Computed values

We ran PET-OMat-S (machine-learned potential) on NiAlH6 (R-3) and found that its volume of the conventional unit cell (hexagonal axes, Z = 3) is 192.3 Å³.
We ran DFT-r2SCAN on monoclinic Nb<sub>4</sub>CN<sub>2</sub> (#12) and found that its volume of the conventional unit cell (14 atoms) is 170.1 Å³.